Computed values

LiAc6Si2S14 in P3 | r2SCAN+rVV10 | net spin moment (with spin-orbit coupling) 0.00 μB per formula unit
AgLa6Te8 in R-3, No. 148 | r2SCAN+rVV10 | net spin moment (with spin-orbit coupling) 1.12 μB per formula unit
Hf4IrNi in I422, No. 97 | r²SCAN | net spin moment (with spin-orbit coupling) 0.00 μB per formula unit
PtRu2Y5 in I4/mcm, No. 140 | r²SCAN | net spin moment (with spin-orbit coupling) 0.34 μB per formula unit
Ni4PtV in P21/m, No. 11 | r²SCAN | net spin moment (with spin-orbit coupling) 1.23 μB per formula unit
Ce3O4Te in P4/mmm | r2SCAN+U | net spin moment (with spin-orbit coupling) 1.97 μB per formula unit
Ba4Ir3O10 in Cmce, No. 64 | r²SCAN | net spin moment (with spin-orbit coupling) 0.52 μB per formula unit
Gd5OSn3 in I4/mcm, No. 140 | r²SCAN | net spin moment (with spin-orbit coupling) 37.85 μB per formula unit
Co2O6ScSn in R3, No. 146 | r2SCAN+U | net spin moment (with spin-orbit coupling) 3.00 μB per formula unit
Ba3Zn4Sn2 in C2/m | r²SCAN | net spin moment (with spin-orbit coupling) 0.67 μB per formula unit
Ru5Ta4Zn in P4/mmm, No. 123 | r²SCAN | net spin moment (with spin-orbit coupling) 0.97 μB per formula unit